Simulation summary

Within r²SCAN, the Hf-Ru-Al compound HfRu₄Al₃ (#47) is found to have a unit cell volume (Z = 1) of 113.7 Å³.
Within DFT-LDA, Sr₂TiRuO₆ (strontium titanium ruthenium oxide) (#123) is found to have a unit cell volume of 115.3 Å³ and a number of formula units Z of 1.
hcp Sr was studied in GGA-PBEsol, where its unit cell volume (2 atoms) equals 104.9 Å³.
Mg3Pt2Au (P4/mmm) was studied in r2SCAN-L, where its unit cell volume equals 97.76 Å³, its number of atoms in the cell equals 6 and its volume per atom equals 16.29 Å³.
As₂₃Ga₁₆SbSn₃Zn₅ (#1) was studied in r²SCAN, where its unit cell volume equals 1129 Å³ and its number of formula units Z equals 1.
Within MS1, CdLi₂S₃SiTe (#8) is found to have a unit cell volume (Z = 2) of 364.7 Å³.
inverse spinel Fe₂NiO₄ (#74) was studied in optB86b-vdW, where its unit cell volume equals 283.1 Å³ and its number of atoms in the cell equals 28.
Within r2SCAN+rVV10, InGaGeTe (Pmma) is found to have a unit cell volume of 235.8 Å³ and a number of formula units Z of 2.
Within r²SCAN, the Nb-W-Sn compound Nb₆WSn (#200) is found to have a unit cell volume of 145.0 Å³ and a number of formula units Z of 1.
NaSCN (Pnma) was studied in HSE, where its unit cell volume equals 313.6 Å³ and its number of formula units Z equals 4.
Within r²SCAN, the Y-Ir-Cu compound Y₃Ir₅Cu (#164) is found to have a unit cell volume (18 atoms) of 315.4 Å³ and a volume per atom of 17.52 Å³.
CaDyTiNbO4N2 (Pc) was studied in MS2, where its unit cell volume (20 atoms) equals 235.2 Å³.
SeTe (#19) was studied in PET-OMAD-S (machine-learned potential), where its unit cell volume (16 atoms) equals 446.4 Å³.
Within GGA-PBEsol, C₂SiSnTi₄ (#187) is found to have a unit cell volume of 108.5 Å³ and a number of atoms in the cell of 8.
S₅SbSc₆ (#12) was studied in r2SCAN+rVV10, where its unit cell volume (24 atoms) equals 450.5 Å³.
Within HSE06+D3(BJ), C₂₀H₂₀F₆O₄PS₁₂ (#2) is found to have a unit cell volume (Z = 1) of 736.5 Å³.
GeSSc₂ (#122) was studied in GGA-PBEsol, where its unit cell volume equals 411.5 Å³, its number of atoms in the cell equals 16 and its volume per atom equals 25.72 Å³.
Within r²SCAN, LaBi2O4I (P4/mmm) is found to have a unit cell volume of 157.3 Å³, a number of formula units Z of 1 and a volume per atom of 19.66 Å³.
TiRu₄Si₃ (titanium ruthenium silicide) (#47) was studied in GGA-PBEsol, where its unit cell volume equals 101.7 Å³ and its number of atoms in the cell equals 8.
Within LAK, Au is found to have a unit cell volume of 77.12 Å³ and a number of atoms in the cell of 4.
CsK2Na2H5 (C2/m) was studied in GGA-PBEsol, where its unit cell volume (20 atoms) equals 422.4 Å³.
CoTiF₆ (cobalt titanium fluoride) (#148) was studied in r2SCAN+U, where its unit cell volume (hexagonal axes) equals 313.9 Å³ and its number of formula units Z equals 3.
Within GGA-PBEsol, V₄GaS₈ (vanadium gallium sulfide) (#216) is found to have a unit cell volume of 870.2 Å³ and a number of formula units Z of 4.
Pb3Zr2N2S2 (P3m1) was studied in r2SCAN+rVV10, where its unit cell volume (Z = 1) equals 192.5 Å³.
BiSi2O4 (P1) was studied in r2SCAN+rVV10, where its unit cell volume (70 atoms) equals 1212 Å³ and its volume per atom equals 17.32 Å³.
LiLa₃SnTe₃ (lithium lanthanum tin telluride) (#9) was studied in r2SCAN+rVV10, where its unit cell volume equals 949.4 Å³, its number of formula units Z equals 4 and its volume per atom equals 29.67 Å³.
Within r2SCAN+rVV10, RbTlCuCl5 (C2/c) is found to have a unit cell volume (Z = 4) of 902.7 Å³.
Within BEEF-vdW, L12 AlNi₃ is found to have a unit cell volume of 46.12 Å³ and a number of formula units Z of 1.
CsTh₂As₃ (cesium thorium arsenide) (#164) was studied in rev-vdW-DF2, where its unit cell volume equals 194.7 Å³ and its number of atoms in the cell equals 6.
Zn₂V₃O₈ (zinc vanadium oxide) (#12) was studied in r2SCAN+U, where its unit cell volume equals 276.4 Å³ and its number of atoms in the cell equals 26.
Within r2SCAN+D4, antiperovskite Fe₄N is found to have a unit cell volume of 54.10 Å³ and a number of formula units Z of 1.
Within PET-OMAD-S (machine-learned potential), InGaO3 (R3c) is found to have a unit cell volume (hexagonal axes, 30 atoms) of 331.7 Å³.